At the r²SCAN+SOC level, Cs2KSb2Cl9 [#164] shows a valence spin splitting of 0.00 meV, a valence spin splitting coefficient α of 0.00 eV Å, a conduction spin splitting of 0.00 meV and a conduction spin splitting coefficient α of 0.00 eV Å.

According to WC, TiAlTa2O8 [#3] has a density of states within about 0.4 eV of the Fermi level of 0.323 states/eV per atom, a spin polarisation near the Fermi level of 54.08 % and a largest spin moment on one atom of 0.547 μB.

At the r²SCAN+rVV10 level, BaSn6Bi2 [C2/m] shows a colour CIELAB (L*) of 85, a colour CIELAB (a*) of 0.00, a colour CIELAB (b*) of 0.00 and a colour CIELAB (C*) of 0.00.

According to MS1, Hf2GeSiO8 [#10] (with the lattice vectors of Hf2SnSiO8) has an electron effective mass of 0.40 electron masses.

According to r²SCAN, GdIrIn [#189] has a states at the Fermi level of 0.65 per eV per atom.

According to PBEsol, TaWMo2P4 [Pmm2] (remark: without LO-TO splitting) has a highest zone-center phonon of 454 cm⁻¹.

According to r²SCAN+SOC, electrons in W3Se2S4 [P3m1] (remark: The undoped crystal's own electrons and holes change the coefficient by 10 μV/K or more up to 10¹⁸ per cm³ at 900 K, and the second set's often at heavier doping and lower temperature too. Those values hang on the gap, and on giving electrons and holes the same relaxation time. r2SCAN usually makes a gap too narrow. HSE06 gives these bands a gap of 1.06 eV) has a Seebeck coefficient at 900 K (doping 1e+18 per cm³) of -421 μV/K, a Seebeck coefficient at 900 K (doping 1e+19 per cm³) of -471 μV/K, a Seebeck coefficient at 900 K (doping 1e+20 per cm³) of -284 μV/K and a Seebeck coefficient at 900 K (doping 1e+21 per cm³) of -124 μV/K.

At the CCSD(T) embedded in RPA+ level, He(i) diffusion in AlN (wurtzite, charge state 0) (remark: this method missed its lab check) shows a migration barrier (along [0 0 1]) of 1.79 eV.

According to r²SCAN+rVV10, Zn2InF8 [P-1] has a site moments (Zn) of 0.17 μB.

According to r²SCAN+U, the (110) surface of In2V2O7 [Cm] (ending in O over O and V, from the bulk band edges) has a surface ionization energy of 6.5 eV.

According to r²SCAN+U+rVV10, KMnBrCl2 [P4/mmm] has a field gradient Vzz (Cl) of 9.98 ×10²¹ V/m², a field gradient's asymmetry (Cl) of 0.09, a quadrupole coupling size (Cl) of 19.7 MHz and a highest NQR line (Cl) of 9.87 MHz.

At the r²SCAN shifted to the HSE06 gap level, LuCuSeS [P3m1] shows a theoretical onset above band gap of 0.53 eV, an onset of direct absorption at 10 per μm of 3.13 eV, a direct absorption at 589 nm of 0.00 per μm and an efficiency of an ideal solar cell 0.5 μm thick by direct absorption of 5.6 %.

At the TM level, a neutral K-site vacancy in KMgAuSe2 [#13] (calculated in a cell of 30 atoms) shows a theoretical widest gap near the Fermi level of 2.270 eV and a theoretical gap between filled and empty levels of 0.000 eV.

At the r²SCAN+rVV10 with HSE06 band edges level, the MgF2(110)/Bi2GeTe4(0001) interface shows a valence offset (film less substrate) of -6.09 eV and a conduction offset (film less substrate) of 3.20 eV.

At the r²SCAN level, LaNiIrGa2 [#129] shows a unscreened plasma energy of free electrons of 3.76 eV, a least unscreened plasma energy over polarisations of 3.00 eV, a lowest plasmon of 13.39 eV, a sunlight absorbed by an opaque piece of 41 %, a daylight through a 10 nm film of 20 % and a width of hyperbolic range of 0.00 eV.

According to r²SCAN+rVV10, Na2Mg(SO3)2·2H2O [#2] has a bulk modulus of 34 GPa.

At the PBEsol level, ordered MgS0.5Se0.5 [#115] ((100) plane strained biaxially by +1.5%) shows a lowest optical phonon at the zone centre (negative if imaginary) of 96.75 cm⁻¹, a mean lattice thermal conductivity at 300 K of 15.65 W/(m K), a lattice thermal conductivity across the c axis at 300 K of 16.87 W/(m K), a lattice thermal conductivity along the c axis at 300 K of 13.22 W/(m K) and a mean lattice thermal conductivity at 300 K with a single isotope of each element of 16.57 W/(m K).

At the r²SCAN+SOC level, ScCrNbO6 [#163] shows a spin magnetisation of 0.23 T.

At the r²SCAN+rVV10 level, CsPbCl3(110)/CuInS2(110) shows a work of separation of 0.490 J/m², a shortest distance across of 2.54 Å and an interface dipole of -0.748 eV.

At the r²SCAN level, CaAl4As4 [P3m1] shows a formation energy of -0.7 eV per atom.

At the r²SCAN+U level, RbK2PuI8 [#2] shows a states at the Fermi level per eV per atom of its element (Pu 6d) of 0.001, a states at the Fermi level per eV per atom of its element (Pu 5f) of 3.60 and a states at the Fermi level per eV per atom of its element (I 5p) of 0.10.

According to r²SCAN+rVV10, MOF-76 (C9H3DyO6) has an electron density of states mass of 8.2 m_e, an effective density of conduction states at 300 K of 5.9e+20 per cm³, a distance to the next conduction band of 0.00 eV, a hole mass of 29 m_e, a hole density of states mass of 13 m_e and an effective density of valence states at 300 K of 1.1e+21 per cm³.

According to r²SCAN+U, wilhelmkleinite (ZnFe2(AsO4)2(OH)2) has a hole mass (at 10° from c) of 4.9 m_e, a hole mass (along b) of 9.8 m_e and a hole mass (at 10° from the normal to the bc plane) of 17 m_e.

At the r²SCAN with HSE06 band edges level, substitutional Al on the Ge site in ordered Ge0.3125Si0.6875 [#8] (at (0.87, 0, 0.06), Wyckoff 2a) shows a transition level above valence band (0/-1) of 0.02 eV and a transition level below conduction band (0/-1) of 1.03 eV.